DFT results

At the r2SCAN level, strontium tantalum oxynitride (space group Cc) shows a single-crystal elastic constant C44 of 63.9 GPa, a single-crystal elastic constant C55 of 107 GPa, a single-crystal elastic constant C66 of 74.8 GPa, a single-crystal elastic constant C15 of 18.0 GPa, a single-crystal elastic constant C25 of 24.8 GPa and a single-crystal elastic constant C35 of 22.5 GPa.
According to r2SCAN, Ba4Sr3Au (space group P4/mmm) has a total spin moment M_spin with spin–orbit coupling (SOC) of 0.73 μB per formula unit.
According to LDA, the (100) surface of Cr8N (space group P4_2/mnm) (8.2 Å thin film) has a density of states N(E) averaged over approximately EF ± 0.2 eV of 1.088 states/eV per atom.
At the r2SCAN level, Fe4Co3 (space group R-3m) shows a single-crystal elastic constant C11 of 362 GPa, a single-crystal elastic constant C12 of 128 GPa, a single-crystal elastic constant C13 of 96.8 GPa, a single-crystal elastic constant C33 of 400 GPa, a single-crystal elastic constant C44 of 90.6 GPa and a single-crystal elastic constant C14 of 31.7 GPa.
At the r²SCAN+rVV10 level, Y5BTe4 (space group I4) shows a real part of the dielectric function at 633 nm of 5.4 and an ε″(633 nm) of 5.8.
At the r²SCAN with HSE06 band edges level, an Ag interstitial defect in magnesium oxide (space group Fm-3m) (under the most favorable growth conditions for the defect) shows an E_form (EF at midgap) of 9.95 eV.
At the HSE06 + SOC level, holes in MgHgS2 (space group Cm) shows a peak τ-scaled power factor σS²/τ at 300 K under the constraint abs(S) ≥ 100 μV K⁻¹ of 7.8 ×10¹⁰ W/(m K² s).
According to r2SCAN, Mg2RuH6 (space group Fm-3m) has an electron effective mass m* of 0.69 m₀.